monoclinic Ti₂Ta₂C₃ [#12], (001) facet, 5.2 Å thick layer
functional: r²SCAN
γ_surf: 2.4 J/m2

hexagonal HfSe [#187]
functional: r²SCAN
bulk modulus B: 136 GPa

hexagonal ordered Ba₀.₅Sr₀.₅InSn [#194]
functional: r²SCAN
stiffness coefficient c11: 76.5 GPa
stiffness coefficient c12: 24.0 GPa
stiffness coefficient c13: 25.5 GPa
stiffness coefficient c33: 35.6 GPa
stiffness coefficient c44: 28.4 GPa

orthorhombic-I ZrO₂, T/K = 600
functional: r²SCAN
median free path of the heat carriers: 9.7 nm
median heat-carrier speed: 3.6 km s⁻¹
τ_median of heat-conducting phonons: 2.7 ps

CaGd2O4 [Fd-3m], at 600 K
functional: r²SCAN
phonon frequency below which 50% of the heat is carried: 43 cm-1
phonon frequency below which 90% of the heat is carried: 102 cm-1

Mg2Zn2STe3 [Pmm2]
functional: GW (G0W0@r2SCAN)
calculated band gap Eg: 2.5 eV

Y4Al3N7 [R3m]
functional: HSE
E_f: -1.4 eV atom⁻¹

rhombohedral SrMgTe₂ [#166]
functional: BLYP
calculated band gap Eg: 1.8 eV

tetragonal Sr₂CaF₆ [#139]
functional: r²SCAN
atomic volume: 15 A^3/atom

tetragonal FeRh₂In [#123], 6 GPa
functional: GGA-PBEsol
minimum optical phonon frequency ω_min at the Γ point (imaginary modes negative): 143.2 cm-1

tetragonal Tl₄Zn₃F₁₀ [#139]
functional: r²SCAN
remark: elastically unstable
density ρ: 7.76 g/cc

monoclinic ordered PtTeSe₀.₅S₀.₅ [#6]
functional: r²SCAN
E_f: -0.4 eV atom⁻¹

tetragonal Al₂SiS [#122]
functional: time-dependent r2SCAN
energy of the dominant peak in the electron energy-loss spectrum from time-dependent DFT: 16.2 eV

Rb5GdCr4O16 [P2/m]
functional: r2SCAN shifted to the HSE06 gap
long-wavelength refractive index: 1.92
high-frequency dielectric constant ε∞: 3.70
refractive index at 589 nm: 1.99
birefringence in the long-wavelength limit: 0.038
birefringence at 589 nm: 0.041
Abbe value: 20

monoclinic AlSCl [#12], Se substituting for S, 1 of 12 replaced
functional: r2SCAN+D3(BJ)
cell length a: 13.67 Å
length of lattice vector b: 3.654 Å
lattice parameter c: 6.464 Å
avg. dopant–NN distance (3 neighbors): 2.414 Å
per-atom volume change ΔV/V0: 0.981 %

Zr2TiNi [P4mm]
functional: r²SCAN
absolute value of the nuclear quadrupole coupling constant of nickel: 8.26 MHz
position of the highest-frequency peak in the nickel NQR spectrum: 4.13 MHz

ordered Hf₀.₅Zr₀.₅O₂ [#7], Hf vacancy, ordered alloy
functional: r²SCAN
remark: v_Hf can rearrange into a lower defect
metastable (2-/3-) CTL above the VBM: 1.18 eV
metastable (3-/4-) CTL above the VBM: 0.96 eV

monoclinic Y₂PdGe [#11]
functional: r²SCAN
rigidity modulus: 44 GPa
elastic modulus (E): 113 GPa

rhombohedral Au₃SbS₃ [#161]
functional: r2SCAN shifted to the HSE06 gap
calculated optical absorption onset relative to Eg: 0.34 eV
threshold energy for direct absorption of 10 per micrometer: 2.57 eV
optical absorption coefficient for vertical transitions at a wavelength of 589 nm: 0.00 per μm
theoretical maximum power conversion efficiency of a 0.5 μm thick solar cell from direct absorption: 13.0 %

orthorhombic Hf₃AlO [#63]
functional: r²SCAN
CIELAB lightness L*: 75
redness (a*): -1
CIE b*: 2
C*: 2

Fe2Ga2VO8 [C2/m]
functional: r2SCAN+U
bulk modulus B: 168 GPa

monoclinic TaNb₂Se₄S₂ [#8]
functional: r2SCAN+rVV10
slope of ln(magnetic moment) vs. ln(volume): 0.59
B: 37.1 GPa

fergusonite PrNbO₄, electron carriers
functional: r2SCAN with spin–orbit coupling
absolute Seebeck coefficient S(T = 300 K) at doping level N = 1e+18 cm⁻³: -583 μV/K
absolute Seebeck coefficient S(T = 300 K) at doping level N = 1e+19 cm⁻³: -388 μV/K
absolute Seebeck coefficient S(T = 300 K) at doping level N = 1e+20 cm⁻³: -219 μV/K
absolute Seebeck coefficient S(T = 300 K) at doping level N = 1e+21 cm⁻³: -103 μV/K

tetragonal PbO [#129]
functional: r2SCAN+rVV10
static dielectric constant ε0: 16
experimental value: static permittivity = 25.9 (tetragonal)